Computed values

| Crystal | Symmetry | Method | Result |
|---|---|---|---|
| ScMgZr₂ | P4/mmm | r²SCAN | net magnetic moment 0.00 μB per formula unit |
| Zr₂CSb | P6₃/mmc | r²SCAN | total spin moment 0.00 μB/formula unit |